- orthorhombic PdCu₅Zn₆ (010) surface (Cmmm), d_slab = 5.7 Å: SG4 density of states N(E) averaged over approximately EF ± 0.2 eV 0.346 states/eV per atom
- NpN2 (Fm-3m): HSE06 density of states N(E) averaged over approximately EF ± 0.2 eV 0.425 states/eV per atom, spin polarization P close to the Fermi level 100 %, maximum site-projected spin moment 1.690 μB
- rock-salt BeTe: PBEsol density of states N(E) averaged over approximately EF ± 0.2 eV 0.304 states/eV per atom, ⟨vF⟩ 6.910 10⁵ m/s, E − EZB 440.5 meV atom⁻¹
- Nb3B4 (Immm), +1.5% shear strain between [010] and [001]: LDA density of states N(E) averaged over approximately EF ± 0.2 eV 0.304 states/eV per atom
- alpha-VIr: r2SCAN density of states N(E) averaged over approximately EF ± 0.2 eV 0.503 states/eV per atom, ⟨vF⟩ 3.124 10⁵ m/s
- tetragonal Rh₄CuZnGa₂ (P4/mmm): BLYP density of states N(E) averaged over approximately EF ± 0.2 eV 0.586 states/eV per atom
- trigonal Ru₂CuAl₃ (P3m1), in the unit cell of Ag₂CuAl₃: rMS-RPBEl density of states N(E) averaged over approximately EF ± 0.2 eV 0.656 states/eV per atom
- Ti2MoSb (P4/mmm): HSE06 density of states N(E) averaged over approximately EF ± 0.2 eV 0.548 states/eV per atom, ⟨vF⟩ 4.403 10⁵ m/s
- cubic Ta₆AlGe (Pm3̄): PBEsol density of states N(E) averaged over approximately EF ± 0.2 eV 1.268 states/eV per atom
- tetragonal HfNb₂CN₂ (110) surface (I4mm), d_slab = 6.7 Å: rev-vdW-DF2 density of states N(E) averaged over approximately EF ± 0.2 eV 0.376 states/eV per atom
- trigonal LaSc₂NC₂ (P3̄m1), in the unit cell of LaSc₂NO₂: HISS density of states N(E) averaged over approximately EF ± 0.2 eV 0.678 states/eV per atom
- orthorhombic Ba₃GeAlSn₂ (Imm2), uniaxial [100] strain of -1.5%: r2SCAN density of states N(E) averaged over approximately EF ± 0.2 eV 0.481 states/eV per atom, strain energy 1.692 meV atom⁻¹, longitudinal stress in uniaxial tension (+) or compression (−) -0.946 GPa
- TiWCr2N2 (P4mm), (110) surface, 6.2 Å film: HSE06 density of states N(E) averaged over approximately EF ± 0.2 eV 0.392 states/eV per atom
- cubic NiIr₃ (Pm3̄m): HSE12s (remark: doubtful) density of states N(E) averaged over approximately EF ± 0.2 eV 0.580 states/eV per atom
- tetragonal Ru₂IrSi₃ (110) surface (P4/mmm), d_slab = 6.3 Å: HSE06 (remark: doubtful) density of states N(E) averaged over approximately EF ± 0.2 eV 0.234 states/eV per atom
- trigonal Zr₂C (P3̄m1): LDA density of states N(E) averaged over approximately EF ± 0.2 eV 0.733 states/eV per atom